Computed values

Q: What does r2SCAN with HSE06 band edges give for F on S's site in Y3ONS2 [C2/m] (site 4i at 0.22 0 0.15) (remark: further charges may be stable)?
A: The E$_{CBM}$ - E(+/0) is 0.07 eV.

Task: estimate the r2SCAN with HSE06 band edges result for a C atom occupying an O lattice site (CO) in WO$_{3}$ [P-42$_{1}$m, no. 113] (site 4e at 0.24 0.74 0.51) (remark: further charges may be stable; The perfect crystal gains by a distortion that a defect or a carrier set off in another calculation, so it is probably unstable at 0 K, and these numbers are for the undistorted form).
Answer: E$_{CBM}$ - E(4+/3+) 0.17 eV, E$_{CBM}$ - E(3+/2+) 0.09 eV, E$_{CBM}$ - E(2+/+) 0.04 eV and E$_{CBM}$ - E(+/0) 0.01 eV

Task: estimate the r2SCAN+rVV10 with HSE06 band edges result for a Cl atom occupying an O lattice site (ClO) in BaBi$_{2}$O$_{4}$ [C2/m, no. 12] (site 4i at 0.34 0 0.58) (remark: further charges may be stable).
Answer: E$_{CBM}$ - E(+/0) 0.02 eV

Task: estimate the DD-RSH-CAM result for In on Ta's site in B-Ta2O5 [C2/c] (remark: further charges may be stable).
Answer: E$_{CBM}$ - E(0/-) 4.41 eV, E(-/2-) - E$_{VBM}$ 2.24 eV and E$_{CBM}$ - E(-/2-) 3.47 eV